First-principles data

* Hf₃N₂O₃ (space group #8), N vacancy (V_N), site 2a at 0.82 0 0.06: HSE06 (remark: further charges may be stable) transition level ε(0/−) measured from the VBM 4.27 eV, transition level ε(0/−) measured down from the CBM 0.27 eV
* CaMg₃ (space group #225): PBEsol cell volume per atom 25 Å3/atom
* AlCu₂InSe₄ (110) (space group #82), outermost layer Se, subsurface CuAl and, on the other side, outermost layer CuInSe₂, subsurface Se: r²SCAN mean E_surf 0.44 J m-2, average of the principal surface stresses (mean of both faces, tension positive) 0.4 N/m
* Pd₁₄ScTe (space group #123): r²SCAN interband ε2 at 0.5 eV 126, interband ε2 at 0.75 eV 78, interband ε2 at 1 eV 49, interband ε2 at 1.25 eV 32, interband ε2 at 1.5 eV 27, interband ε2 at 2 eV 19
* BaIrRhSi₂ (100) (space group #119), 4.1 Å film: r²SCAN vacuum work function 4.5 eV
* HfTi3N2 (space group Amm2): r²SCAN average interband ε₂ between 800 and 2500 nm 24
* Co₃CuTaV (space group #160): r2SCAN+rVV10 (remark: doubtful: the cells may be in different spin or electronic states, so their differences needn't come from the stated change) D(E) averaged from about 0.2 eV below to about 0.2 eV above EF 1.111 states/eV per atom
* CuLaTe₂ (001) (space group #14): r²SCAN surface formation energy 0.4 J m-2